{"compound": "YCu4Al", "space_group": "F-43m", "method": "DFT-LDA", "cell volume (Z = 4) [Å³]": 335.7, "volume per atom [Å³]": 13.99}